First-principles data

amorphous Ca54B24Si15Zr7 by DFT (r2SCAN) (remark: a learned potential made the glass; this method failed its lab check) → total thermal conductivity (600 K) 4.75 W/(m K)